Crystal  Space group  Functional  Unit cell volume [Å³]  Number of atoms in the cell
Ge4Si  C2/m  GFN1-xTB (tight binding)  477.3  20